| Compound | Symmetry | Method | Result |
|---|---|---|---|
| tetragonal Ba₂TaSnO₆ | P4/mmm | SevenNet-l3i5 (machine-learned potential) | conventional cell volume (10 atoms) 147.5 Å³; volume per atom 14.75 Å³ |
| triclinic NaAg₇Cd₄Si₄Te₈Se₈ | P1 | r2SCAN+rVV10 | unit cell volume 896.3 Å³; number of atoms in the cell 32; volume per atom 28.01 Å³ |
| LiAgIn2Te4 | P2221 | DFT (r2SCAN) | conventional cell volume (16 atoms) 539.8 Å³ |
| hexagonal Ti₅Ge₃ | P6₃/mcm | DFT (r2SCAN) | unit cell volume (16 atoms) 256.3 Å³; volume per atom 16.02 Å³ |